1. Sn3S4 (R-3m): r2SCAN+rVV10 states at Fermi level with spin-orbit coupling 0.28 per eV per atom
2. Li4Tl3Sn (I4/mmm): r²SCAN states at Fermi level with spin-orbit coupling 0.20 per eV per atom
3. monoclinic Bi4Ti7 (C2/m): r²SCAN states at Fermi level with spin-orbit coupling 0.60 per eV per atom
4. tetragonal BaIn4Sn3 (P4/mmm): r²SCAN states at Fermi level with spin-orbit coupling 0.32 per eV per atom
5. hexagonal C2MgSc4Te (P-6m2): r²SCAN states at Fermi level with spin-orbit coupling 0.31 per eV per atom
6. Bi3O3S (R-3): r²SCAN states at Fermi level with spin-orbit coupling 0.29 per eV per atom
7. hexagonal AsAuN2Ti4 (P-6m2): r²SCAN states at Fermi level with spin-orbit coupling 0.41 per eV per atom
8. Y3SbTe2 (Immm): r2SCAN+rVV10 states at Fermi level with spin-orbit coupling 0.47 per eV per atom
9. trigonal Au4Ga3Sn3 (P3m1): r²SCAN states at Fermi level with spin-orbit coupling 0.33 per eV per atom
10. monoclinic PdPt3Si4 (Pm): r²SCAN states at Fermi level with spin-orbit coupling 0.24 per eV per atom
11. Ta2PdS6 (C2/m): r2SCAN+rVV10 states at Fermi level with spin-orbit coupling 0.07 per eV per atom
12. W2N3 (P63/mmc): r2SCAN+rVV10 states at Fermi level with spin-orbit coupling 0.37 per eV per atom, cohesive energy with spin-orbit coupling 6.31 eV/atom
13. tetragonal Fe2HfO8Pa (I-4m2): r2SCAN+U states at Fermi level with spin-orbit coupling 0.30 per eV per atom
14. orthorhombic B2Ge2Pt7 (Cmmm): r²SCAN states at Fermi level with spin-orbit coupling 0.23 per eV per atom
15. tetragonal In3Pd12Sn (P4/mmm): r²SCAN states at Fermi level with spin-orbit coupling 0.68 per eV per atom
16. hexagonal Mg2PdSn (P6_3/mmc): r²SCAN states at Fermi level with spin-orbit coupling 0.21 per eV per atom
17. monoclinic AgBiIn3 (P2_1/m): r2SCAN+rVV10 states at Fermi level with spin-orbit coupling 0.41 per eV per atom
18. HfTaSi2As2 (P4mm): r²SCAN states at Fermi level with spin-orbit coupling 0.23 per eV per atom
19. WPt4Cu (C2/m): r²SCAN states at Fermi level with spin-orbit coupling 0.54 per eV per atom, cohesive energy with spin-orbit coupling 5.55 eV/atom
20. monoclinic Pd9Te4 (P2_1/c): r²SCAN states at Fermi level with spin-orbit coupling 0.37 per eV per atom
21. orthorhombic Ge2W (Pnma): r²SCAN states at Fermi level with spin-orbit coupling 0.11 per eV per atom
22. monoclinic CuRbTe3Zr (P2_1/m): r2SCAN+rVV10 states at Fermi level with spin-orbit coupling 0.017 per eV per atom
23. hexagonal BaGa6Pt4 (P-6m2): r²SCAN states at Fermi level with spin-orbit coupling 0.36 per eV per atom
24. Y6SnSb2 (P-62m): r2SCAN+rVV10 states at Fermi level with spin-orbit coupling 0.67 per eV per atom
25. tetragonal TaZn5Zr4 (P4/mmm): r²SCAN states at Fermi level with spin-orbit coupling 0.27 per eV per atom, cohesive energy with spin-orbit coupling 3.94 eV/atom
26. tetragonal Pd4Sn3 (I4/mmm): r²SCAN states at Fermi level with spin-orbit coupling 0.34 per eV per atom
27. tetragonal CuPt6Sn (P4/mmm): r²SCAN states at Fermi level with spin-orbit coupling 1.00 per eV per atom
28. Sn4As3Se (C2/m): r2SCAN+rVV10 states at Fermi level with spin-orbit coupling 0.46 per eV per atom
29. tetragonal Bi4Ca2Sn (I4/mmm): r2SCAN+rVV10 states at Fermi level with spin-orbit coupling 0.45 per eV per atom
30. monoclinic GaIr2Sr2Zn3 (Cm): r²SCAN states at Fermi level with spin-orbit coupling 0.51 per eV per atom
31. monoclinic N2SnTe2 (C2/m): r2SCAN+rVV10 states at Fermi level with spin-orbit coupling 0.21 per eV per atom
32. Hf2Ti4Al3N3 (C2/c): r²SCAN states at Fermi level with spin-orbit coupling 0.43 per eV per atom, cohesive energy with spin-orbit coupling 5.91 eV/atom